Zr2PdSb3 (P-4m2) / DFT (PBEsol) / unit-cell volume (Z = 1): 130.7 Å³ / volume per atom: 21.79 Å³
Ba2IrGa (R3m) / r²SCAN+rVV10 / unit cell volume (hexagonal axes): 434.8 Å³ / number of atoms in the cell: 12
Re2O5N (P4/mmm) / DFT (r2SCAN) / unit cell volume: 106.0 Å³ / number of atoms in the cell: 8
TaPd (Pmma) / MACE-MPA-0 (machine-learned potential) / conventional cell volume (4 atoms): 64.99 Å³ / volume per atom: 16.25 Å³
C10H8BCl2N2 (P-1) / r²SCAN+D3(BJ)-ATM / unit-cell volume: 505.1 Å³ / number of formula units Z: 2 / volume per atom: 10.98 Å³
Cs2LiBiF6 (Fm-3m) / r²SCAN+rVV10 / unit cell volume: 686.4 Å³ / number of formula units Z: 4
ZrTiMnPd (P4mm) / DFT (r2SCAN) / conventional cell volume: 62.90 Å³ / number of atoms in the cell: 4
NbSi2 (niobium disilicide) (P6/mmm) / DFT (r2SCAN) / conventional cell volume (Z = 1): 43.64 Å³
CsAuF6 (cesium hexafluoroaurate) (R-3) / DFT (r2SCAN) / unit cell volume (hexagonal axes): 426.2 Å³ / number of atoms in the cell: 24 / volume per atom: 17.76 Å³
ordered Sn0.25Si0.75 (I-42d) / GFN1-xTB (tight binding) / volume of the conventional unit cell: 280.6 Å³ / number of atoms in the cell: 16
In5P4Sb (I-4) / DFT (PBEsol) / volume of the conventional unit cell: 539.8 Å³ / number of formula units Z: 2
Nb2MnAu9 (P4/mmm) / hybrid DFT (HSE06) (remark: doubtful) / conventional cell volume (Z = 1): 214.0 Å³
Ti2NbBi (P4_2/mmc) / DFT (r2SCAN) / unit cell volume: 151.0 Å³ / number of atoms in the cell: 8
Mg2PtPd (Cmmm) / hybrid DFT (HSE06) / conventional cell volume: 124.8 Å³ / number of formula units Z: 2
NbRuNiAl (I-4m2) / r²SCAN+rVV10 / cell volume (Z = 2): 111.2 Å³
SrAuZn2Sn (I4mm) / SevenNet-l3i5 (machine-learned potential) / unit cell volume (Z = 2): 236.7 Å³ / volume per atom: 23.67 Å³
L12 LuAl3 (Pm-3m) / MACE-MPA-0 (machine-learned potential) / cell volume (Z = 1): 73.89 Å³
W2CoNi2Si4 (Imm2) / DFT (PBEsol) / unit cell volume (Z = 2): 249.0 Å³
La2Rh2Cd (P4/mbm) / DFT (LDA) / unit cell volume: 217.0 Å³ / number of formula units Z: 2
NaSmUO5 (P-1) / DFT (r2SCAN) / cell volume V (Z = 2): 237.4 Å³
Y2AlCo2Ir (C2/m) / MACE-MPA-0 (machine-learned potential) / conventional cell volume (Z = 2): 202.5 Å³
Hf2MoNi (P4/mmm) / hybrid DFT (HSE06) / unit cell volume (4 atoms): 68.66 Å³
Pd3S (Cmcm) / PET-MAD-S 1.6 (machine-learned potential) / cell volume V (16 atoms): 253.2 Å³ / volume per atom: 15.83 Å³
Ba4Zn6TlInSn8 (I-42m) / hybrid DFT (HSE06) / cell volume V (40 atoms): 1092 Å³ / volume per atom: 27.30 Å³
Rb4ZnSb2 (R-3m) / r²SCAN+rVV10 / volume of the conventional unit cell (hexagonal axes): 973.8 Å³ / number of atoms in the cell: 21 / volume per atom: 46.37 Å³
ordered Na0.75Li0.25I (P-43m) / DFT (r2SCAN) / cell volume V: 328.6 Å³ / number of atoms in the cell: 8
PtZn2Si (P6_3/mmc) / PET-OMat-S (machine-learned potential) / cell volume V: 124.1 Å³ / number of atoms in the cell: 8 / volume per atom: 15.52 Å³
Zr2SnSSe5 (Cm) / rev-vdW-DF2 / unit cell volume: 457.1 Å³ / number of formula units Z: 2
D019 Ti3In (P6_3/mmc) / OFR2 / unit-cell volume: 141.2 Å³ / number of formula units Z: 2 / volume per atom: 17.65 Å³
B8 magnesia / DFT (PBEsol) / unit cell volume: 38.51 Å³ / number of formula units Z: 2
VTaC (R3m) / hybrid DFT (HSE06) / volume of the conventional unit cell (hexagonal axes): 111.0 Å³ / number of formula units Z: 3
Co4PdPt4 (I4/mmm) / DFT (r2SCAN) / cell volume V: 242.8 Å³ / number of formula units Z: 2 / volume per atom: 13.49 Å³